1. monoclinic ScCuCsTe3 (space group P21/m): r²SCAN+rVV10 mean atomic volume 33.0 Å³ per atom